{"formula": "RuCo2Ni2Si10", "sg": "R3m, no. 160", "xc": "MS-B86bl", "volume of the unit cell (hexagonal axes) [Å³]": 593.9, "number of atoms in the cell": 45}